Calculations on F substituting for O (next to 3 Ga and 1 Ni) in NiGa2O4 in Imma (1 in 16) with hybrid DFT (HSE06) (remark: not the ground state) yield a substitution energy of 1.66 eV.

With PET-OMat-S (machine-learned potential), we obtain for S substituting for Se (site 1 of 3) in a sheet of GaSe (1 in 18) a substitution energy of -0.08 eV.

With r2SCAN+D3(BJ), we obtain for the Bi_Te defect (6-fold site) in a sheet of ordered As2S1.5Te1.5 (site fraction 1/6) (remark: doubtful: it includes the strain energy of another functional's geometry) a substitution energy of 0.67 eV.

Calculations on Ga substituting for Al in YPd5Al2 in Fmmm (1 in 8) with DFT-PBEsol yield a substitution energy of 0.58 eV.